First-principles data

DFT (r2SCAN) predicts that NbFe<sub>2</sub>Si (No. 225) has a unit-cell volume of 195.7 Å³, a number of atoms in the cell of 16 and a volume per atom of 12.23 Å³.
GAM gives CdHgZn<sub>2</sub>Te<sub>3</sub>Se (No. 6) a volume of the conventional unit cell of 267.1 Å³, a number of formula units Z of 1 and a volume per atom of 33.39 Å³.
DFT (r2SCAN) predicts that CaHf<sub>4</sub>Zn<sub>5</sub> (No. 123) has a unit-cell volume of 186.5 Å³ and a number of formula units Z of 1.
DFT (PBEsol) predicts that CsCu3S2 (C2/m) has a cell volume V (24 atoms) of 450.6 Å³ and a volume per atom of 18.78 Å³.
DFT (PBEsol) gives Mn<sub>2</sub>IrAu (No. 123) (remark: not the ground state) a conventional cell volume (4 atoms) of 57.24 Å³.
DFT (r2SCAN) predicts that La2RhAgAu (P21/m) has a volume of the unit cell of 245.6 Å³, a number of formula units Z of 2 and a volume per atom of 24.56 Å³.
r2SCAN+rVV10 predicts that SbAsSe<sub>3</sub> (No. 14) has a unit cell volume of 550.4 Å³, a number of atoms in the cell of 20 and a volume per atom of 27.52 Å³.
MACE-MPA-0 (machine-learned potential) gives HfTiZr<sub>2</sub>Se<sub>8</sub> (No. 21) a cell volume (24 atoms) of 641.5 Å³.
r2SCAN+rVV10 gives Sr<sub>3</sub>CdBr<sub>6</sub>Cl<sub>2</sub> (No. 12) a unit-cell volume of 807.4 Å³, a number of atoms in the cell of 24 and a volume per atom of 33.64 Å³.
DFT (r2SCAN) gives Sc<sub>2</sub>PbTiO<sub>6</sub> (No. 146) a unit cell volume (hexagonal axes, 30 atoms) of 373.3 Å³.
hybrid DFT (HSE06) predicts that chalcopyrite CuGaTe<sub>2</sub> has a volume of the conventional unit cell of 442.2 Å³ and a number of atoms in the cell of 16.
MACE-MPA-0 (machine-learned potential) predicts that Mg<sub>2</sub>Cu<sub>3</sub>O<sub>5</sub> (No. 119) has a unit cell volume of 238.1 Å³ and a number of formula units Z of 2.
r2SCAN+rVV10 predicts that CsYSe<sub>4</sub> (No. 125) has a unit cell volume (Z = 2) of 350.2 Å³.
DFT (r2SCAN) predicts that Cs<sub>2</sub>TeO<sub>3</sub> (No. 164) has a cell volume (12 atoms) of 322.0 Å³.
r2SCAN+rVV10 predicts that NaSrCu<sub>2</sub>Sb<sub>2</sub> (No. 164) has a cell volume V (6 atoms) of 148.4 Å³.
SevenNet-l3i5 (machine-learned potential) gives Sn<sub>3</sub>Pb<sub>3</sub>Se<sub>5</sub>Te (No. 156) a unit cell volume of 356.7 Å³, a number of formula units Z of 1 and a volume per atom of 29.73 Å³.
DFT (r2SCAN) predicts that Sr<sub>2</sub>TaSbO<sub>6</sub> (No. 146) has a unit cell volume (hexagonal axes, Z = 3) of 474.9 Å³.
DFT (PBEsol) gives TaMoC2 (Pmm2) a volume of the unit cell of 42.97 Å³ and a number of atoms in the cell of 4.
AM05 predicts that LiSrBi (No. 129) has a cell volume V (6 atoms) of 174.3 Å³.
SG4 predicts that MgScRhPt (No. 111) has a unit cell volume of 252.6 Å³ and a number of formula units Z of 4.
optB88-vdW gives SrAgGe<sub>3</sub> (No. 42) a unit-cell volume of 469.0 Å³ and a number of atoms in the cell of 20.
r2SCAN+U predicts that CrPO<sub>4</sub> (No. 62) has a unit cell volume (Z = 4) of 253.0 Å³.
DFT (r2SCAN) predicts that Ta<sub>4</sub>Nb<sub>4</sub>NiPd<sub>3</sub> (No. 107) has a unit cell volume (24 atoms) of 397.7 Å³.
DFT (PBEsol) predicts that ScNiP (No. 216) has a volume of the unit cell of 176.8 Å³ and a number of atoms in the cell of 12.
PET-MAD-S 1.6 (machine-learned potential) predicts that ScZnAlO<sub>4</sub> (No. 160) has a cell volume V (hexagonal axes, Z = 3) of 226.5 Å³.
DFT (r2SCAN) gives NbVO<sub>5</sub> (No. 40) a unit-cell volume (28 atoms) of 567.7 Å³ and a volume per atom of 20.28 Å³.
hybrid DFT (HSE06) gives MnPb4 (Im-3m) a unit cell volume (Z = 2) of 304.8 Å³ and a volume per atom of 30.48 Å³.
PET-OMat-S (machine-learned potential) gives Pb<sub>2</sub>FeCoO<sub>6</sub> (No. 225) a unit-cell volume (Z = 4) of 468.2 Å³.
DFT (PBEsol) gives Sc<sub>2</sub>PdLi (No. 71) a volume of the conventional unit cell (8 atoms) of 142.9 Å³.
PET-MAD-S 1.6 (machine-learned potential) gives CdHgSe<sub>2</sub> (No. 31) a volume of the unit cell of 234.6 Å³ and a number of formula units Z of 2.
DFT (r2SCAN) predicts that ThRu2P2 (Pnma) has a unit cell volume of 328.6 Å³, a number of formula units Z of 4 and a volume per atom of 16.43 Å³.
DFT (r2SCAN) predicts that BaMgGa (No. 62) has a volume of the unit cell (Z = 4) of 355.1 Å³.